compound, symmetry, method, polycrystalline shear wave velocity [km s⁻¹], elastic Debye temperature θD [K]
tetragonal HgAgCuSiTe4, "I-4, no. 82", DFT-PBEsol, 1.671, 182.2
orthorhombic SiCN2, "Pmn21, no. 31", PET-OMat-S (machine-learned potential), 7.235, 1140
monoclinic Cd6TeSe5, "Cm, no. 8", DFT-PBEsol, 1.613, 175.9
ZnHgIn2F10, P-1, DFT-PBEsol, 1.681, 228.2